- Ba₃TiS₅ (No. 140): r2SCAN meta-GGA unit cell volume 1004 Å³, number of formula units Z 4, volume per atom 27.88 Å³
- MoFeRhNi (No. 119): PET-OMat-S (machine-learned potential) conventional cell volume (8 atoms) 104.1 Å³, volume per atom 13.01 Å³
- CuC₃₂N₈F₁₆ (No. 2): r2SCAN meta-GGA conventional cell volume 715.4 Å³, number of atoms in the cell 57
- K₃CaHAs₂O₈ (No. 12): r2SCAN meta-GGA volume of the unit cell (Z = 2) 453.6 Å³, volume per atom 15.12 Å³
- hexagonal H₂CdO₂: SevenNet-l3i5+D3(BJ) (machine-learned potential) cell volume 50.22 Å³, number of formula units Z 1, volume per atom 10.04 Å³
- Hf₅W (No. 65): r2SCAN meta-GGA unit-cell volume 253.7 Å³, number of atoms in the cell 12, volume per atom 21.14 Å³
- GaAlPSb (P-4m2): DFT (PBEsol) unit-cell volume (8 atoms) 194.5 Å³
- Heusler TaRu2Al (Fm-3m): optB88-vdW cell volume (Z = 4) 236.3 Å³
- Ta₁₂Cu₃Ni (No. 139): r2SCAN+rVV10 unit-cell volume 520.7 Å³, number of atoms in the cell 32
- Hf₂GaO (No. 8): MACE-MPA-0 (machine-learned potential) (remark: doubtful: it relaxed to a cell whose proportions differ from the given one's by over 8%) cell volume 126.1 Å³, number of formula units Z 2, volume per atom 15.76 Å³
- Ru₂PtCoAl₄ (No. 123): PET-OMat-S (machine-learned potential) volume of the conventional unit cell 107.0 Å³, number of atoms in the cell 8, volume per atom 13.37 Å³
- MnSn₉O₂₀ (No. 12): PBE+U conventional cell volume (Z = 2) 739.2 Å³, volume per atom 12.32 Å³